Within r2SCAN+rVV10, YBiOS2 [P4/nmm] (at 300 K) is found to have a phonon frequency below which 50% of the heat is carried for a grain size of 100 nm of 97 cm-1 and a phonon frequency below which 90% of the heat is carried for a grain size of 100 nm of 409 cm-1.

Within r²SCAN, Ba2PdZrO6 [Fm-3m] (at 600 K) is found to have a phonon frequency below which 50% of the heat is carried for a grain size of 100 nm of 102 cm-1 and a phonon frequency below which 90% of the heat is carried for a grain size of 100 nm of 318 cm-1.

ZnMnSi2O6 [#15] (300 K) was studied in r2SCAN+U, where its phonon frequency below which 50% of the heat is carried for a grain size of 100 nm equals 88 cm-1 and its phonon frequency below which 90% of the heat is carried for a grain size of 100 nm equals 357 cm-1.

BiFe(BO3)2 [#148] (300 K) was studied in r2SCAN+U, where its phonon frequency below which 50% of the heat is carried for a grain size of 100 nm equals 82 cm-1 and its phonon frequency below which 90% of the heat is carried for a grain size of 100 nm equals 265 cm-1.

RbTi2(PO4)3 [#167] (300 K) was studied in r²SCAN, where its phonon frequency below which 50% of the heat is carried for a grain size of 100 nm equals 135 cm-1 and its phonon frequency below which 90% of the heat is carried for a grain size of 100 nm equals 376 cm-1.

Ag3TaTe4 [P-43m] (at 300 K) was studied in r2SCAN+rVV10, where its phonon frequency below which 50% of the heat is carried for a grain size of 100 nm equals 24 cm-1 and its phonon frequency below which 90% of the heat is carried for a grain size of 100 nm equals 45 cm-1.

nickel rhodium fluoride (NiRhF6) [#148] (300 K) was studied in r2SCAN+U, where its phonon frequency below which 50% of the heat is carried for a grain size of 100 nm equals 80 cm-1 and its phonon frequency below which 90% of the heat is carried for a grain size of 100 nm equals 194 cm-1.

Eu2GeOsO8 [#5] (300 K) was studied in r²SCAN, where its phonon frequency below which 50% of the heat is carried for a grain size of 100 nm equals 65 cm-1 and its phonon frequency below which 90% of the heat is carried for a grain size of 100 nm equals 146 cm-1.

VP2O7 [#4] (600 K) was studied in r2SCAN+U, where its phonon frequency below which 50% of the heat is carried for a grain size of 100 nm equals 92 cm-1 and its phonon frequency below which 90% of the heat is carried for a grain size of 100 nm equals 391 cm-1.

Within r2SCAN+U, FeV2O6 [C2/m] (at 300 K) is found to have a phonon frequency below which 50% of the heat is carried for a grain size of 100 nm of 111 cm-1 and a phonon frequency below which 90% of the heat is carried for a grain size of 100 nm of 554 cm-1.

Within r²SCAN, ZrNF [#14] (300 K) is found to have a phonon frequency below which 50% of the heat is carried for a grain size of 100 nm of 125 cm-1 and a phonon frequency below which 90% of the heat is carried for a grain size of 100 nm of 531 cm-1.

Within r²SCAN, Nb2NiRuSn2 [I-42d] (at 300 K) is found to have a phonon frequency below which 50% of the heat is carried for a grain size of 100 nm of 89 cm-1 and a phonon frequency below which 90% of the heat is carried for a grain size of 100 nm of 178 cm-1.

Within r²SCAN, RbMgBO3 [#198] (600 K) is found to have a phonon frequency below which 50% of the heat is carried for a grain size of 100 nm of 49 cm-1 and a phonon frequency below which 90% of the heat is carried for a grain size of 100 nm of 182 cm-1.

Within r2SCAN+U, silver cobalt indium fluoride (AgCoInF6) [#163] (300 K) is found to have a phonon frequency below which 50% of the heat is carried for a grain size of 100 nm of 44 cm-1 and a phonon frequency below which 90% of the heat is carried for a grain size of 100 nm of 189 cm-1.

Within r²SCAN, SrSnTeO6 [#149] (300 K) is found to have a phonon frequency below which 50% of the heat is carried for a grain size of 100 nm of 79 cm-1 and a phonon frequency below which 90% of the heat is carried for a grain size of 100 nm of 209 cm-1.

Gd3WO6(BO3) [P63] (at 300 K) was studied in r²SCAN, where its phonon frequency below which 50% of the heat is carried for a grain size of 100 nm equals 55 cm-1 and its phonon frequency below which 90% of the heat is carried for a grain size of 100 nm equals 193 cm-1.

AgAlSiS4 [#82] (300 K) was studied in r²SCAN, where its phonon frequency below which 50% of the heat is carried for a grain size of 100 nm equals 46 cm-1 and its phonon frequency below which 90% of the heat is carried for a grain size of 100 nm equals 233 cm-1.

MnV2Se4 [C2/m] (at 300 K) was studied in r²SCAN, where its phonon frequency below which 50% of the heat is carried for a grain size of 100 nm equals 77 cm-1 and its phonon frequency below which 90% of the heat is carried for a grain size of 100 nm equals 140 cm-1.

Within r²SCAN, cubic Ho2O3 (600 K) is found to have a phonon frequency below which 50% of the heat is carried for a grain size of 100 nm of 59 cm-1 and a phonon frequency below which 90% of the heat is carried for a grain size of 100 nm of 139 cm-1.

Ca2MnAs2 [Cmc21] (at 600 K) was studied in r²SCAN, where its phonon frequency below which 50% of the heat is carried for a grain size of 100 nm equals 60 cm-1 and its phonon frequency below which 90% of the heat is carried for a grain size of 100 nm equals 142 cm-1.

CdI2-type MgI2 (300 K) was studied in r2SCAN+rVV10, where its phonon frequency below which 50% of the heat is carried for a grain size of 100 nm equals 50 cm-1 and its phonon frequency below which 90% of the heat is carried for a grain size of 100 nm equals 86 cm-1.

NaBO2 [#167] (300 K) was studied in r²SCAN, where its phonon frequency below which 50% of the heat is carried for a grain size of 100 nm equals 72 cm-1 and its phonon frequency below which 90% of the heat is carried for a grain size of 100 nm equals 203 cm-1.

Within r²SCAN, stronadelphite (Sr5(PO4)3F) (300 K) is found to have a phonon frequency below which 50% of the heat is carried for a grain size of 100 nm of 47 cm-1 and a phonon frequency below which 90% of the heat is carried for a grain size of 100 nm of 172 cm-1.

Within r²SCAN, holmium copper antimonide (Ho3Cu3Sb4) [#220] (600 K) is found to have a phonon frequency below which 50% of the heat is carried for a grain size of 100 nm of 41 cm-1 and a phonon frequency below which 90% of the heat is carried for a grain size of 100 nm of 115 cm-1.